CSi6Sn (No. 111) by RPBE -> cell volume V 154.6 Å³, number of atoms in the cell 8
Sr5Ag2F12 (C2/m) by r²SCAN -> conventional cell volume 639.2 Å³, number of atoms in the cell 38, volume per atom 16.82 Å³
AgGaSe2 (No. 115) by SevenNet-l3i5 (machine-learned potential) -> unit-cell volume 103.1 Å³, number of formula units Z 1, volume per atom 25.79 Å³
Al2AsIn3Sb4 (No. 160) by PET-MAD-S 1.6 (machine-learned potential) -> unit cell volume (hexagonal axes) 940.3 Å³, number of formula units Z 3
FeB4 (Pnnm) by HISS -> conventional cell volume (Z = 2) 69.25 Å³, volume per atom 6.925 Å³
Al5Mn8V11 (No. 129) by r²SCAN -> unit-cell volume 663.4 Å³, number of atoms in the cell 48
VRu2Si (P4/mmm) by PBEsol -> unit cell volume (Z = 1) 50.58 Å³, volume per atom 12.65 Å³
CaCd2MgSc8Zn4 (No. 10) by MACE-MPA-0 (machine-learned potential) -> cell volume (16 atoms) 342.6 Å³
Cu3SSe3Ta (No. 160) by r²SCAN -> unit-cell volume (hexagonal axes, 24 atoms) 532.3 Å³, volume per atom 22.18 Å³
Ba3O5Ti (No. 161) by r²SCAN -> unit cell volume (hexagonal axes) 997.4 Å³, number of formula units Z 6
InB7N8 (Imm2) by PBE+D3(BJ) -> unit cell volume 329.9 Å³, number of atoms in the cell 32
CaCl4CsRb (No. 107) by rSCAN -> conventional cell volume (Z = 2) 483.5 Å³, volume per atom 34.54 Å³
CdMgS2 (No. 187) by rev-vdW-DF2 -> cell volume V 212.9 Å³, number of formula units Z 2
MgCdHg4Te6 (P3m1) by r²SCAN -> unit cell volume 422.0 Å³, number of formula units Z 1, volume per atom 35.17 Å³
CaCd4O8Sr3 (No. 6) by PBEsol -> unit cell volume 234.0 Å³, number of formula units Z 1
CaH2 (No. 225) by LDA -> volume of the conventional unit cell (12 atoms) 148.5 Å³
CoCu2Pd3Sn6 (No. 164) by r²SCAN -> cell volume V 228.0 Å³, number of formula units Z 1
CaSe4Sn3 (No. 221) by PBEsol -> unit cell volume (8 atoms) 209.4 Å³, volume per atom 26.18 Å³
diamond-cubic Ge (Fd-3m) by PBE -> cell volume V 193.3 Å³, number of atoms in the cell 8
BrLaSe (No. 29) by r2SCAN+rVV10 -> unit-cell volume (Z = 4) 378.6 Å³
O2PbSTi (No. 123) by PBE -> unit cell volume 78.56 Å³, number of atoms in the cell 5
AlCuNiZr (No. 216) by EAM (force field) -> volume of the conventional unit cell 239.8 Å³, number of formula units Z 4
Ag2Ba2CTe (No. 187) by revPBE+D3(BJ) -> volume of the unit cell 160.7 Å³, number of atoms in the cell 6
Hf3NbRh2 (P4/mmm) by PBEsol -> unit cell volume (6 atoms) 105.7 Å³, volume per atom 17.61 Å³
Os2B3 (P63/mmc) by r2SCAN+rVV10 -> cell volume V 95.10 Å³, number of atoms in the cell 10, volume per atom 9.510 Å³
F4Mg2MnO (No. 58) by r2SCAN+U -> cell volume (Z = 4) 358.1 Å³, volume per atom 11.19 Å³
Cd3Se4Zn (No. 8) by PET-OMAD-S (machine-learned potential) -> unit cell volume 426.1 Å³, number of formula units Z 2, volume per atom 26.63 Å³
Ag2O5SiZn2 (No. 63) by r²SCAN -> conventional cell volume (40 atoms) 619.2 Å³
MgZn7S6Se2 (P3m1) by r²SCAN -> unit-cell volume (16 atoms) 331.5 Å³
hexagonal B2Ta by MS-PBEl -> unit cell volume 27.39 Å³, number of atoms in the cell 3
Ag4SiGeS6 (Cm) by PBEsol -> conventional cell volume 504.7 Å³, number of formula units Z 2, volume per atom 21.03 Å³
PV3 (No. 223) by LDA -> unit cell volume 93.17 Å³, number of formula units Z 2